DFT results

KAgFe2Cl8 in P-3m1 / r2SCAN+U+rVV10 shifted to the HSE06 gap / refractive index at 589 nm (across c) 1.87 / refractive index at 589 nm (along c) 1.85